Calculations on cubic Gd2CaO4 (Fd-3m) with DFT-r2SCAN yield a shear modulus of 46.0 GPa, a Young's modulus of 122 GPa, a Poisson ratio of 0.32, a density of 6.03 g/cm³, a hydrostatic bulk modulus of 114 GPa and a universal anisotropy index of 0.32. Calculations on tetragonal CoZrGe (P4/nmm) with DFT-r2SCAN yield a shear modulus of 70.3 GPa, a Young's modulus of 179 GPa, a Poisson ratio of 0.27, a density of 7.73 g/cm³, a hydrostatic bulk modulus of 126 GPa and a universal anisotropy index of 0.65. Calculations on hexagonal Ni3MnGe2 (P6_3/mmc) with DFT-r2SCAN yield a shear modulus of 57 GPa and a Young's modulus of 151 GPa. Calculations on tetragonal Pd9Ni2MgTe2 (P4/mmm) with DFT-r2SCAN yield a shear modulus of 46 GPa and a Young's modulus of 125 GPa. With DFT-PBEsol, we obtain for Nb4O5 (P42/nmc) a shear modulus of 119 GPa and a Young's modulus of 308 GPa. Calculations on monoclinic La2OS2 (P2_1/c) with DFT-r2SCAN yield a shear modulus of 36.0 GPa, a Young's modulus of 94.0 GPa, a Poisson ratio of 0.31, a density of 5.22 g/cm³, a hydrostatic bulk modulus of 80.4 GPa and a universal anisotropy index of 0.27. With r²SCAN+rVV10, we obtain for SiSe2 (P21/c) a shear modulus of 9.3 GPa, a Young's modulus of 23.6 GPa, a Poisson ratio of 0.27, a density of 3.87 g/cm³, a hydrostatic bulk modulus of 15.8 GPa and a universal anisotropy index of 7.7. Measurements on SiSe2 (Ibam) find a density of 3.65 g/cm³. With DFT-r2SCAN, we obtain for trigonal U2AsN2 (P-3m1) a shear modulus of 78.4 GPa, a Young's modulus of 196 GPa, a Poisson ratio of 0.25, a density of 11.1 g/cm³, a hydrostatic bulk modulus of 132 GPa and a universal anisotropy index of 0.09.